## Hf5Ge3/BAs(001) Schottky junction
DFT-r2SCAN results
interface energy: 0.72 J/m²

## Sc/AlAs(110) Schottky junction
DFT-r2SCAN results
interface energy: -1.77 J/m²